Simulation summary

GaIr3SiY (#51)
functional: r2SCAN
net magnetic moment: 0.00 μB per atom

EuTiBO5 (C2/c)
functional: r2SCAN
formation energy: -3.05 eV per atom

oldhamite (calcium monosulfide)
functional: PBE
net magnetic moment: 0.00 μB per atom

Cu6PtRh (#187)
functional: PW91
density of states within about 0.2 eV of the Fermi level: 0.555 states/eV per atom